Simulation summary

crystal  space group  method  result
hexagonal CaLaGdCu6  P6/mmm, #191  PBEsol+U  net spin moment 0.84 μB/atom
monoclinic BaCuZn4  C2/m, #12  r2SCAN meta-GGA  bulk modulus K 42 GPa